{"compound": "HgNb2Te4", "space_group": "P3m1", "method": "r2SCAN+rVV10", "nearest-neighbour Nb–Te distance [Å]": 2.80, "nearest-neighbour Hg–Te distance [Å]": 3.57}
{"compound": "YCu3Zn", "space_group": "I4mm, #107", "method": "r²SCAN", "nearest-neighbour Cu–Zn distance [Å]": 2.42, "NN Cu–Cu separation [Å]": 2.43, "nearest-neighbour Y–Cu distance [Å]": 2.96}
{"compound": "Sr2Pt3AgIn4", "space_group": "P-4m2, #115", "method": "r²SCAN", "nearest-neighbour Pt–In distance [Å]": 2.64, "nearest-neighbour Ag–In distance [Å]": 2.72, "nearest-neighbour Sr–Pt distance [Å]": 3.52}
{"compound": "Tl2TiO3", "space_group": "Pnma, #62", "method": "r²SCAN", "nearest-neighbour Ti–O distance [Å]": 1.78, "nearest-neighbour Tl–O distance [Å]": 2.42}
{"compound": "Ag3Sn", "space_group": "Pm-3m, #221", "method": "r²SCAN", "NN Ag–Ag separation [Å]": 2.99, "nearest-neighbour Ag–Sn distance [Å]": 2.99}
{"compound": "SrAlIrO6", "space_group": "P312, #149", "method": "r²SCAN", "nearest-neighbour Al–O distance [Å]": 1.89, "nearest-neighbour Ir–O distance [Å]": 1.90, "nearest-neighbour Sr–O distance [Å]": 2.52}
{"compound": "YPtSn2", "space_group": "P4/nmm", "method": "r²SCAN", "nearest-neighbour Pt–Sn distance [Å]": 2.63, "nearest-neighbour Y–Sn distance [Å]": 3.00}
{"compound": "YTiN2", "space_group": "R-3m, #166", "method": "r²SCAN", "nearest-neighbour Ti–N distance [Å]": 2.18, "nearest-neighbour Y–N distance [Å]": 2.38}
{"compound": "SrLaZn4", "space_group": "Imm2, #44", "method": "r²SCAN", "NN Zn–Zn separation [Å]": 2.66, "nearest-neighbour La–Zn distance [Å]": 3.14, "nearest-neighbour Sr–Zn distance [Å]": 3.21}
{"compound": "TiO(SeO4)", "space_group": "Pnma", "method": "r²SCAN", "nearest-neighbour Se–O distance [Å]": 1.62, "nearest-neighbour Ti–O distance [Å]": 1.79}
{"compound": "Sr2YbCu2O4Cl2", "space_group": "I4/mmm", "method": "r2SCAN+U", "nearest-neighbour Cu–O distance [Å]": 1.97, "nearest-neighbour Yb–O distance [Å]": 2.46, "nearest-neighbour Sr–O distance [Å]": 2.63, "nearest-neighbour Cu–Cl distance [Å]": 2.98}
{"compound": "Ta2Nb3Ru", "space_group": "Cmmm, #65", "method": "r²SCAN", "nearest-neighbour Nb–Ru distance [Å]": 2.75, "nearest-neighbour Ta–Nb distance [Å]": 2.80}
{"compound": "ScMoAl", "space_group": "Amm2", "method": "r²SCAN", "NN Mo–Mo separation [Å]": 2.54, "nearest-neighbour Mo–Al distance [Å]": 2.60, "nearest-neighbour Sc–Al distance [Å]": 3.00}
{"compound": "In2ZrS3", "space_group": "P2_1/m, #11", "method": "r2SCAN+rVV10", "nearest-neighbour Zr–S distance [Å]": 2.51, "nearest-neighbour In–S distance [Å]": 2.76}
{"compound": "Cs3AgCa2F9", "space_group": "C2/m, #12", "method": "r²SCAN", "nearest-neighbour Ag–F distance [Å]": 2.08, "nearest-neighbour Ca–F distance [Å]": 2.22, "nearest-neighbour Cs–F distance [Å]": 3.11}
{"compound": "UPb", "space_group": "I41/amd", "method": "r²SCAN", "nearest-neighbour U–Pb distance [Å]": 3.26}
{"compound": "Fr2CuBrCl6", "space_group": "I4/mmm", "method": "r2SCAN+rVV10", "nearest-neighbour Cu–Cl distance [Å]": 2.19, "nearest-neighbour Br–Cl distance [Å]": 2.39, "nearest-neighbour Fr–Cl distance [Å]": 3.78}
{"compound": "alpha-quartz-type gallium(III) arsenate", "method": "r²SCAN", "nearest-neighbour As–O distance [Å]": 1.68, "nearest-neighbour Ga–O distance [Å]": 1.83}
{"compound": "AgAtCl2", "space_group": "C2/m, #12", "method": "r2SCAN+rVV10", "nearest-neighbour At–Cl distance [Å]": 2.66, "nearest-neighbour Ag–Cl distance [Å]": 2.74}
{"compound": "Nb14FePt", "space_group": "P4/mmm, #123", "method": "r²SCAN", "nearest-neighbour Nb–Fe distance [Å]": 2.79, "NN Nb–Nb separation [Å]": 2.81, "nearest-neighbour Nb–Pt distance [Å]": 2.84}
{"compound": "Rb3CuGe4", "space_group": "Pmmn, #59", "method": "r²SCAN", "nearest-neighbour Cu–Ge distance [Å]": 2.47, "nearest-neighbour Rb–Cu distance [Å]": 3.43}
{"compound": "Sr4InGe3", "space_group": "Pmm2", "method": "r²SCAN", "NN Ge–Ge separation [Å]": 2.68, "nearest-neighbour In–Ge distance [Å]": 2.77, "nearest-neighbour Sr–Ge distance [Å]": 3.32, "nearest-neighbour Sr–In distance [Å]": 3.36}
{"compound": "Ba2CuO2Cl", "space_group": "R-3m, #166", "method": "r²SCAN", "nearest-neighbour Cu–O distance [Å]": 1.79, "nearest-neighbour Ba–O distance [Å]": 2.57, "nearest-neighbour Ba–Cl distance [Å]": 3.34}
{"compound": "CoNi", "space_group": "Pnma, #62", "method": "r²SCAN", "NN Co–Co separation [Å]": 2.44, "NN Ni–Ni separation [Å]": 2.44}
{"compound": "Cs4Al2S5", "space_group": "P-1", "method": "r2SCAN+rVV10", "nearest-neighbour Al–S distance [Å]": 2.21, "nearest-neighbour Cs–S distance [Å]": 3.28}
{"compound": "Zr13Pt2", "space_group": "P-1, #2", "method": "r²SCAN", "nearest-neighbour Zr–Pt distance [Å]": 2.72, "NN Zr–Zr separation [Å]": 2.90}
{"compound": "BaBi3Fe3TiO12", "space_group": "R3, #146", "method": "r2SCAN+U", "nearest-neighbour Ti–O distance [Å]": 1.85, "nearest-neighbour Fe–O distance [Å]": 1.96, "nearest-neighbour Bi–O distance [Å]": 2.23, "nearest-neighbour Ba–O distance [Å]": 2.69}
{"compound": "cadmium monosulfide", "space_group": "P6_3mc, #186", "method": "r2SCAN+rVV10", "nearest-neighbour Cd–S distance [Å]": 2.53}
{"compound": "Li6WAs4", "space_group": "P6_3mc, #186", "method": "r²SCAN", "nearest-neighbour W–As distance [Å]": 2.37, "nearest-neighbour Li–As distance [Å]": 2.62}
{"compound": "Tl2CeCu2Se4", "space_group": "C2/m, #12", "method": "r2SCAN+rVV10", "nearest-neighbour Cu–Se distance [Å]": 2.44, "nearest-neighbour Ce–Se distance [Å]": 2.85, "nearest-neighbour Tl–Se distance [Å]": 3.24}
{"compound": "CsNpSiS4", "space_group": "P-1, #2", "method": "r2SCAN+rVV10", "nearest-neighbour Si–S distance [Å]": 2.10, "nearest-neighbour Np–S distance [Å]": 2.84, "nearest-neighbour Cs–S distance [Å]": 3.44}
{"compound": "K6InS4Cl", "space_group": "P63mc", "method": "r2SCAN+rVV10", "nearest-neighbour In–S distance [Å]": 2.46, "nearest-neighbour K–Cl distance [Å]": 2.98, "nearest-neighbour K–S distance [Å]": 3.21}